Computed values

[r²SCAN+U] FeDyTeO6 (P-31c, No. 163): ΔE_f = -2.21 eV per atom
[r²SCAN+rVV10] Al2Cs2Si3S10 (Fdd2, No. 43): ΔE_f = -1.16 eV per atom
[DFT (r2SCAN)] AuHf4C2N (R-3m, No. 166): ΔE_f = -1.18 eV per atom
[DFT (r2SCAN)] Rb2PuF6 (P-3m1): ΔE_f = -3.53 eV per atom
[DFT (r2SCAN)] BiCd3GaO6 (R3m): ΔE_f = -1.36 eV per atom
[DFT (r2SCAN)] CoYbH3 (Pm-3m, No. 221): ΔE_f = -0.53 eV per atom
[DFT (r2SCAN)] L12 Ni3Ge (Pm-3m, No. 221): ΔE_f = -0.24 eV per atom; vs experimental value: formation enthalpy -117 kJ/mol
[DFT (r2SCAN)] In8Sb (I4/mmm, No. 139): ΔE_f = 0.03 eV per atom
[r²SCAN+rVV10] CsAt2F (P4/mmm): ΔE_f = -1.44 eV per atom
[r²SCAN+rVV10] Ce3NaCs4Se8 (R-3m, No. 166): ΔE_f = -1.78 eV per atom
[PET-MAD-S 1.6 (machine-learned potential)] ZnAg2F4 (Aem2, No. 39): ΔE_f = -1.63 eV per atom
[SevenNet-l3i5 (machine-learned potential)] Al6InAg3 (P-3m1, No. 164) (remark: doubtful: it relaxed to a cell whose proportions differ from the given one's by over 8%): ΔE_f = 0.01 eV per atom
[hybrid DFT (HSE06)] Sc2Cu2O5 (Pna21, No. 33): ΔE_f = -2.37 eV per atom
[DFT (r2SCAN)] Cu2PuP2 (P-3m1, No. 164): ΔE_f = -0.76 eV per atom
[DFT (r2SCAN)] Pt2RhNi (P4/mmm, No. 123): ΔE_f = -0.06 eV per atom
[DFT (r2SCAN)] Ti4Ir3 (P-1): ΔE_f = -0.86 eV per atom
[r²SCAN-L] CuSbTe (Pmn21, No. 31) (remark: doubtful: it includes the strain energy of another functional's geometry): ΔE_f = 0.01 eV per atom
[hybrid DFT (HSE06)] B5P2NSb2 (R3m, No. 160) (remark: doubtful: it includes the strain energy of another functional's geometry): ΔE_f = 0.29 eV per atom
[optB86b-vdW] ZnPtAgTa (I-4m2, No. 119): ΔE_f = -0.15 eV per atom
[PET-OMat-S (machine-learned potential)] Ni3CoGeSi3 (Pm, No. 6): ΔE_f = -0.44 eV per atom
[DFT (r2SCAN)] Cu6TaNbTe8 (P-4m2): ΔE_f = -0.34 eV per atom
[DFT (r2SCAN)] Cr2CaSrO8 (I-4m2, No. 119): ΔE_f = -2.52 eV per atom
[r²SCAN+rVV10] LiNO3·3H2O (Cmcm, No. 63): ΔE_f = -1.07 eV per atom; vs experimental value: formation enthalpy -1375 kJ/mol for LiNO3(H2O)3 (298 K)
[B3LYP] Ti2SiO6 (P-31m, No. 162): ΔE_f = -2.92 eV per atom